First-principles data

compound, symmetry, method, result
TaW3C, P4/nmm, r²SCAN, unit cell volume 281.0 Å³; number of formula units Z 4
CaCuF4, Pnc2, r²SCAN, cell volume (Z = 2) 149.6 Å³
KNaPbN2, P-4m2, PET-MAD-S 1.6 (machine-learned potential), volume of the conventional unit cell 104.8 Å³; number of formula units Z 1; volume per atom 20.96 Å³
h-BN, P63/mmc, r2SCAN+rVV10, unit cell volume (Z = 2) 35.39 Å³
ordered Mg0.8Zn0.2In, P-1, r²SCAN, unit cell volume 222.5 Å³; number of atoms in the cell 10
Sc2VRe3, R-3m, r²SCAN, volume of the unit cell (hexagonal axes) 304.0 Å³; number of atoms in the cell 18
Sr2Au5Ga2, P4/mmm, r²SCAN, unit cell volume (9 atoms) 195.8 Å³; volume per atom 21.76 Å³
Tb3Fe5O12 (terbium iron garnet), Ia-3d, r2SCAN+U, cell volume V (160 atoms) 1914 Å³
BaLaGe2, Cmcm, r²SCAN, unit-cell volume (16 atoms) 484.0 Å³
Y2Cu2Ag, Cmmm, r2SCAN+rVV10, cell volume (Z = 2) 200.6 Å³; volume per atom 20.06 Å³
Na3CuCl4, I-42m, mBEEF, conventional cell volume 419.2 Å³; number of atoms in the cell 16; volume per atom 26.20 Å³
TiNb2TaAl8, Cm, GGA-PBEsol, unit cell volume 379.1 Å³; number of atoms in the cell 24; volume per atom 15.80 Å³
Pb5SnS6, P4/mmm, HISS, unit cell volume 312.3 Å³; number of formula units Z 1; volume per atom 26.03 Å³
RbYZnTe3, R3m, r2SCAN+rVV10, "unit-cell volume (hexagonal axes, Z = 3) 611.1 Å³; volume per atom 33.95 Å³"
PrTeCl, P4/nmm, GGA-PBEsol, unit cell volume 157.1 Å³; number of atoms in the cell 6
K2CaH4, I4/mmm, r²SCAN, volume of the unit cell (14 atoms) 274.0 Å³
tetradymite-type Bi2Se2Te, -, PET-MAD-S 1.6+D3(BJ) (machine-learned potential), cell volume (hexagonal axes) 460.5 Å³; number of formula units Z 3
K2GaInO4, P2/m, GGA-PBEsol, unit cell volume 106.0 Å³; number of formula units Z 1
Zn3MoO6, R3, r2SCAN+U, cell volume (hexagonal axes) 323.4 Å³; number of atoms in the cell 30
TiTaNb6, Amm2, r2SCAN+SOC, unit cell volume (Z = 2) 286.7 Å³
AlBNP, P-6m2, PBE+D3(BJ), conventional cell volume 56.26 Å³; number of formula units Z 1
Bi2TeS2, R3m, HSE06+D3, "unit cell volume (hexagonal axes, Z = 3) 411.4 Å³"
BaAu2HfSe4, I222, GGA-PBEsol, volume of the conventional unit cell (Z = 2) 438.0 Å³
ThCr2Si2, I4/mmm, GGA-PBEsol, volume of the conventional unit cell (Z = 2) 167.9 Å³